When tetragonal V2PtGe in P4/mmm is calculated with r²SCAN, the imaginary dielectric function ε_2 (interband only) at 0.5 eV is 45, the imaginary dielectric function ε_2 (interband only) at 0.75 eV is 36, the imaginary dielectric function ε_2 (interband only) at 1 eV is 39, the imaginary dielectric function ε_2 (interband only) at 1.25 eV is 31, the imaginary dielectric function ε_2 (interband only) at 1.5 eV is 25 and the imaginary dielectric function ε_2 (interband only) at 2 eV is 20. When TaAs in I41md is calculated with r²SCAN, the imaginary dielectric function ε_2 (interband only) at 3 eV is 15 and the imaginary dielectric function ε_2 (interband only) at 5 eV is 14. When rhombohedral CuZnSe2 in R3m is calculated with r²SCAN, the imaginary dielectric function ε_2 (interband only) at 3 eV is 0.88 and the imaginary dielectric function ε_2 (interband only) at 5 eV is 3.9. We ran r2SCAN+rVV10 on orthorhombic yttrium tritelluride (YTe3) in Cmcm and found that its imaginary dielectric function ε_2 (interband only) at 0.5 eV is 27, its imaginary dielectric function ε_2 (interband only) at 0.75 eV is 32, its imaginary dielectric function ε_2 (interband only) at 1 eV is 13, its imaginary dielectric function ε_2 (interband only) at 1.25 eV is 6.4, its imaginary dielectric function ε_2 (interband only) at 1.5 eV is 3.9 and its imaginary dielectric function ε_2 (interband only) at 2 eV is 2.2. When Ta6AlSn in Pm-3 is calculated with r²SCAN, the imaginary dielectric function ε_2 (interband only) at 0.5 eV is 70, the imaginary dielectric function ε_2 (interband only) at 0.75 eV is 45, the imaginary dielectric function ε_2 (interband only) at 1 eV is 23, the imaginary dielectric function ε_2 (interband only) at 1.25 eV is 25, the imaginary dielectric function ε_2 (interband only) at 1.5 eV is 27 and the imaginary dielectric function ε_2 (interband only) at 2 eV is 26. We ran r²SCAN on rhombohedral Ca3Mg2Ni7 in R-3m and found that its imaginary dielectric function ε_2 (interband only) at 0.5 eV is 80, its imaginary dielectric function ε_2 (interband only) at 0.75 eV is 54, its imaginary dielectric function ε_2 (interband only) at 1 eV is 52, its imaginary dielectric function ε_2 (interband only) at 1.25 eV is 32, its imaginary dielectric function ε_2 (interband only) at 1.5 eV is 23 and its imaginary dielectric function ε_2 (interband only) at 2 eV is 15. When monoclinic Sr3Pd2Cu4 in C2/m is calculated with r²SCAN, the imaginary dielectric function ε_2 (interband only) at 0.5 eV is 10, the imaginary dielectric function ε_2 (interband only) at 0.75 eV is 9.4, the imaginary dielectric function ε_2 (interband only) at 1 eV is 13, the imaginary dielectric function ε_2 (interband only) at 1.25 eV is 12, the imaginary dielectric function ε_2 (interband only) at 1.5 eV is 9.5 and the imaginary dielectric function ε_2 (interband only) at 2 eV is 12. We ran r²SCAN on hexagonal Ti4AuInN2 in P-6m2 and found that its imaginary dielectric function ε_2 (interband only) at 3 eV is 12 and its imaginary dielectric function ε_2 (interband only) at 5 eV is 10.